K2Zn(SeO3)2 in R-3m, for T = 300 K
functional: r²SCAN
lattice thermal conductivity: 1.8 W/(m K)
isotopically pure lattice thermal conductivity: 1.8 W/(m K)
lattice thermal conductivity in 100 nm grains: 1.6 W/(m K)
lattice thermal diffusivity: 0.79 mm²/s
isochoric heat capacity: 2.26 MJ/(m³ K)
heat capacity weighted anharmonic linewidth percent of frequency: 6.2

L10 PdZn in P4/mmm
functional: r²SCAN
plasma energy: 7.4 eV
root mean square Fermi speed: 1.20 ×10⁶ m/s
coupling weighted logarithmic mean phonon energy: 13 meV
coupling weighted root mean square phonon energy: 16 meV
lambda times mean square phonon energy: 44 meV²
phonon energy below which half of lambda lies: 14 meV

Au3ScO6 in P-1, Cr on Sc's site
functional: r2SCAN with HSE06 band edges
emission width at 300 K (electron capture at charge +1): 0.35 eV

C10H2N4O8Pb3 in C2/c
functional: r2SCAN+rVV10
bulk modulus: 24 GPa

SrCaPd4Al2 in P21/m, 2 + 2 superlattice
functional: BEEF-vdW
density of states within about 0.4 eV of the Fermi level: 0.393 states/eV per atom

CaSb2F12 in C2
functional: r2SCAN+rVV10
energy above hull: 7 meV/atom
cohesive energy: 4.10 eV/atom
density: 4.03 g/cm³
formation energy with spin-orbit coupling: -2.869 eV/atom

Sc6Cu5In in Cmmm
functional: r²SCAN
width of hyperbolic range: 0.00 eV
mean interband ε2 from 800 to 2500 nm: 21

SrScInCl6 in P-31c
functional: r2SCAN+rVV10
volume: 30.4 Å³ per atom

amorphous Mg0.8In0.2O1.1/4H-SiC
functional: dielectric-dependent PBE0
remark: a learned potential made the glass
theoretical insulator gap: 4.391 eV

RuPt in P4/mmm
functional: GGA-PBEsol
lowest optical phonon at the zone centre (negative if imaginary): 163.7 cm⁻¹

As2S5 in Fdd2
functional: r2SCAN+rVV10 shifted to the HSE06 gap
onset of direct absorption at 1 per μm: 3.11 eV
theoretical onset above band gap: 0.12 eV
onset of direct absorption at 10 per μm: 3.58 eV
direct absorption at 589 nm: 0.00 per μm
efficiency of an ideal solar cell 0.5 μm thick by direct absorption: 3.2 %

LaRh2Ga3 in Cmcm
functional: r²SCAN
volume: 18.2 Å³ per atom

SrSAt in C2/m
functional: r2SCAN+rVV10
electron mass (at 19° from c): 0.62 m_e
electron mass (along b): 1.1 m_e
electron mass (at 19° from the normal to the bc plane): 13 m_e

NiAs-type CuSn, for T = 300 K
functional: r²SCAN
cubic forces at classical thermal displacements percent of harmonic: 24
four phonon percent of heat carrying phonons scattering: 12
tunnelling percent of conductivity: 2

Sc3C2 in R-3m
functional: r2SCAN+rVV10
theoretical band gap: 0.00 eV

Ba3GaO4F in I4/mcm
functional: r²SCAN
lowest optical phonon at the zone centre (negative if imaginary): 37.94 cm⁻¹